Simulation summary

According to optB88-vdW, CGa2LuNi2 in I4/mmm has a volume of the unit cell of 180.0 Å³, a number of atoms in the cell of 12 and a volume per atom of 15.00 Å³. According to r2SCAN, In4GeSb2S in I-42m has a volume of the unit cell (Z = 2) of 504.0 Å³. At the r²SCAN+U level, SrLaAlVO6 in I-4 shows a volume of the unit cell (20 atoms) of 224.0 Å³. According to r2SCAN, CuAl2VN4 in I-42m has a volume of the unit cell of 170.6 Å³, a number of atoms in the cell of 16 and a volume per atom of 10.66 Å³. According to r2SCAN, Hf2Ru3Ti in P4/mmm has a volume of the unit cell (Z = 1) of 96.36 Å³ and a volume per atom of 16.06 Å³. According to PBE, RbAlPCl7 in R3 has a volume of the unit cell (hexagonal axes, Z = 3) of 1178 Å³. According to PET-MAD-S 1.6 (machine-learned potential), Hf2MoPd in Fm-3m has a volume of the unit cell of 286.0 Å³, a number of atoms in the cell of 16 and a volume per atom of 17.88 Å³. According to PBE, alpha-cristobalite silicon(IV) oxide has a volume of the unit cell of 184.3 Å³, a number of formula units Z of 4 and a volume per atom of 15.36 Å³. According to HSE06, AgCu2F8Sc in I-4 has a volume of the unit cell (Z = 2) of 303.5 Å³ and a volume per atom of 12.64 Å³. According to PBEsol, C7Cr3Mo3N5W6 in P1 has a volume of the unit cell (Z = 1) of 230.8 Å³. According to r2SCAN, Ta3Ru in Fm-3m has a volume of the unit cell of 265.8 Å³, a number of atoms in the cell of 16 and a volume per atom of 16.61 Å³. At the r2SCAN level, B4Ni3PtTa4 in Pm shows a volume of the unit cell (12 atoms) of 135.8 Å³. At the PBE level, B4Ir4Pb in P42/n shows a volume of the unit cell of 238.0 Å³ and a number of formula units Z of 2. According to PBE, SnSiGe2 in P3m1 has a volume of the unit cell (4 atoms) of 103.2 Å³. According to r2SCAN, COsTa in P3 has a volume of the unit cell (144 atoms) of 1748 Å³ and a volume per atom of 12.14 Å³. At the PBE level, ordered Mg0.5Cd0.5SnO3 in Cm shows a volume of the unit cell of 273.3 Å³ and a number of atoms in the cell of 20.